Computed values

With PBEsol, we obtain for tetragonal MgAg2SiS4 (P-42m) a conventional cell volume (8 atoms) of 168.6 Å³ and a volume per atom of 21.08 Å³.
Calculations on C24H20AsI (I-4) with r²SCAN+rVV10 yield a conventional cell volume of 960.5 Å³ and a number of atoms in the cell of 92.
Calculations on tetragonal intermetallic Nb2Al3 (I4/mmm) with r2SCAN yield a conventional cell volume (Z = 2) of 165.8 Å³.
Calculations on monoclinic HfPt2S2Se4 (C2/m) with SevenNet-l3i5+D3(BJ) (machine-learned potential) yield a conventional cell volume (18 atoms) of 374.5 Å³.
Calculations on hexagonal intermetallic ThPd5 (P6/mmm) with r2SCAN yield a conventional cell volume (Z = 1) of 108.8 Å³ and a volume per atom of 18.13 Å³.
With r2SCAN, we obtain for monoclinic intermetallic Mg2PdSn2 (C2/m) a conventional cell volume (20 atoms) of 441.2 Å³.
With r2SCAN, we obtain for orthorhombic Ta3N5 a conventional cell volume of 409.0 Å³ and a number of atoms in the cell of 32.
With PBEsol, we obtain for monoclinic InGa2AlP4 (indium gallium aluminum phosphide) (Cm) a conventional cell volume of 342.9 Å³ and a number of atoms in the cell of 16.